Computed values

We ran WC on the Li_{Hf} defect in rocksalt HfN (6.25% Li) and found that its density of states N(E) averaged over approximately E_F ± 0.4 eV is 0.286 states/eV per atom.
When Sr4Rh2CuZn (P-6m2) is calculated with r2SCAN+rVV10, the number of 4d electrons per rhodium atom in filled states is 9.0, the band center ε_4d − E_F of occupied Rh states is -1.90 eV, the number of 3d electrons per copper atom in filled states is 9.8, the band center ε_3d − E_F of occupied Cu states is -2.96 eV, the number of 3d electrons per zinc atom in filled states is 10 and the band center ε_3d − E_F of occupied Zn states is -7.27 eV.
We ran r2SCAN+rVV10 on CsRb4I5 (Immm) and found that its V/N is 50.3 A^3/atom.
When the triclinic HfZrO4(110) [baddeleyite (110)]/rhombohedral Ba3W2O9(11-20) interface is calculated with r2SCAN+rVV10 with HSE06 band edges, the valence band lineup (HfZrO4 measured from Ba3W2O9) is 0.195 eV and the conduction band lineup (HfZrO4 measured from Ba3W2O9) is 0.640 eV.